{"formula": "Hf3Mo2C3N2", "sg": "#139", "xc": "N12", "E_f [eV/atom]": -0.85}